We ran PBE+U on EuCuAl4 (space group Cmcm, No. 63) and found that its total magnetic moment per formula unit is 0.00 μB.
We ran r²SCAN on NpAu2Ge2 (space group I4/mmm) (remark: not the ground state) and found that its total magnetic moment per formula unit is 4.07 μB.
When SrCaRu2O6 (space group I-42m) is calculated with GGA-PBEsol (remark: another spin order may be lower), the total magnetic moment per formula unit is 3.23 μB.
We ran r²SCAN on CaAg16Mg7Ge8O32 (space group I-4, No. 82) and found that its total magnetic moment per formula unit is 0.00 μB.
We ran r²SCAN+rVV10 on Tl2ThTe3 (space group C2/m, No. 12) and found that its total magnetic moment per formula unit is 0.00 μB.
We ran r²SCAN on CoNi3Cu3 (space group Imm2, No. 44) (remark: another spin order may be lower) and found that its total magnetic moment per formula unit is 3.22 μB.
When SrCo(PO4)2 (space group R-3, No. 148) is calculated with r²SCAN+U, the total magnetic moment per formula unit is 0.00 μB.
When Ti4CoIrAl4 (space group P-1, No. 2) is calculated with r²SCAN (remark: another spin order may be lower), the total magnetic moment per formula unit is 2.53 μB.